Computed values

Formula, Symmetry, Theory, Result
V3CrFe2, P-3m1, DFT-r2SCAN, volume of the unit cell 77.04 Å³; number of formula units Z 1
CdZnS2, R3m, DFT (LDA), volume of the unit cell (hexagonal axes) 257.0 Å³; number of formula units Z 3; volume per atom 21.42 Å³
NaScRuH6, F-43m, r²SCAN+SOC, volume of the unit cell 305.0 Å³; number of atoms in the cell 36; volume per atom 8.473 Å³
ZnAl2O4 spinel, Fd-3m, DFT-PBEsol, volume of the unit cell (Z = 8) 531.0 Å³; volume per atom 9.481 Å³
MnNi5, P-6m2, PET-OMat-S (machine-learned potential), volume of the unit cell 64.77 Å³; number of formula units Z 1
Ti3Ni4As4, Pm, DFT-r2SCAN, volume of the unit cell (11 atoms) 159.2 Å³
MgIn2HfO6, R-3, SevenNet-l3i5 (machine-learned potential), "volume of the unit cell (hexagonal axes, 30 atoms) 384.6 Å³"
Pd3Pb4, C2/m, DFT-r2SCAN, volume of the unit cell 321.9 Å³; number of formula units Z 2
AgGaOS, P3m1, MACE-MPA-0 (machine-learned potential), volume of the unit cell 69.46 Å³; number of formula units Z 1
Ag2CdTiTe4, I-42m, DFT-HSE06, volume of the unit cell 522.8 Å³; number of formula units Z 2; volume per atom 32.67 Å³
BaCaCu2Zn2, P-3m1, MS-B86bl, volume of the unit cell 142.6 Å³; number of formula units Z 1
InGaPAs, R3m, r²SCAN+D3(BJ), volume of the unit cell (hexagonal axes) 287.7 Å³; number of formula units Z 3
Ba2SbTaS6, R-3, DFT-PBE, volume of the unit cell (hexagonal axes) 776.6 Å³; number of formula units Z 3; volume per atom 25.89 Å³
LiZn2GaO4, I-42m, PBEsol+D3(BJ), volume of the unit cell 180.3 Å³; number of atoms in the cell 16
InGa3O6, Cm, DFT-PBEsol, volume of the unit cell (20 atoms) 233.0 Å³
V2RhIr, P4/mmm, DFT-r2SCAN, volume of the unit cell (4 atoms) 54.12 Å³; volume per atom 13.53 Å³
tetragonal Ta5Si3, -, PET-OMat-S (machine-learned potential), volume of the unit cell (32 atoms) 513.0 Å³; volume per atom 16.03 Å³
MnHg3Se4, P-42m, DFT-PBEsol, volume of the unit cell 219.0 Å³; number of formula units Z 1
zinc-blende ZnSe, -, DFT-PBE, volume of the unit cell (Z = 4) 189.6 Å³
NaNO2, Imm2, DFT-r2SCAN, volume of the unit cell 102.2 Å³; number of formula units Z 2; volume per atom 12.78 Å³
ScSbN, Cmce, r²SCAN+rVV10, volume of the unit cell 1738 Å³; number of atoms in the cell 96
Zn2SnAs2Te, P3m1, r²SCAN+rVV10, volume of the unit cell 156.1 Å³; number of formula units Z 1
MgTi2N3, C2/m, DFT-r2SCAN, volume of the unit cell 230.2 Å³; number of atoms in the cell 24
Nb2W3Co4, P-3m1, DFT-r2SCAN, volume of the unit cell 129.4 Å³; number of atoms in the cell 9